CsC4N3 [P-1] / r²SCAN (remark: doubtful: two programs disagree under PBEsol) / conventional cell volume (16 atoms): 388.3 Å³
ScClF₂ [Cmcm, orthorhombic] / HSE06+D3 / conventional cell volume (Z = 4): 272.3 Å³ / volume per atom: 17.02 Å³
InAl3AsSb3 [Pmm2] / GGA-PBEsol / conventional cell volume: 230.5 Å³ / number of formula units Z: 1
cinnabar mercury(II) telluride / WC / conventional cell volume (6 atoms): 179.6 Å³ / volume per atom: 29.93 Å³
RuNiSi4 [C2/m] / LDA / conventional cell volume (Z = 4): 324.0 Å³
MnScCr₂Se₆ [R3, rhombohedral] / r²SCAN / conventional cell volume (hexagonal axes, 30 atoms): 640.5 Å³
LiAsNF [R3m] / PET-MAD-S 1.6+D3(BJ) (machine-learned potential) / conventional cell volume (hexagonal axes): 143.6 Å³ / number of atoms in the cell: 12
M'-lutetium orthotantalate [P2/c, monoclinic] / r²SCAN / conventional cell volume: 143.5 Å³ / number of formula units Z: 2
Ba₃CaP₂O [P4/mmm, tetragonal] / MACE-MPA-0 (machine-learned potential) / conventional cell volume: 242.6 Å³ / number of formula units Z: 1
W7Ir [Pm-3] / LDA / conventional cell volume (8 atoms): 122.2 Å³
Na₂Ni₃O₄ [Immm, orthorhombic] / r²SCAN / conventional cell volume (Z = 2): 182.7 Å³
SrLa₂MnO₆ [P6₃/mmc, hexagonal] / r²SCAN+U / conventional cell volume (20 atoms): 327.8 Å³
CaFe₃Si₂O₈(OH) [Pnma, orthorhombic] / r²SCAN+U / conventional cell volume: 672.0 Å³ / number of formula units Z: 4
Sr₂SiGeO₆ [P2₁, monoclinic] / r²SCAN / conventional cell volume (20 atoms): 292.8 Å³
InGaP₂ [Cm, monoclinic] / PET-OMat-S+D3(BJ) (machine-learned potential) / conventional cell volume: 546.2 Å³ / number of formula units Z: 6
Zn₃WN₄ [Pmn2₁, orthorhombic] / r²SCAN / conventional cell volume (Z = 2): 195.9 Å³ / volume per atom: 12.24 Å³